First-principles data

Calculations on orthorhombic K2MnS2 (space group Ibam, orthorhombic) with r²SCAN yield a longest S–neighbour distance in the first coordination sphere of 2.440 Å.